Crystal; Symmetry; Functional; Result
ZnIr5Mg2B2; P4/mbm; PBE; cell volume V (Z = 2) 263.2 Å³
cubic BAs; F-43m; SCAN; unit cell volume (Z = 4) 109.1 Å³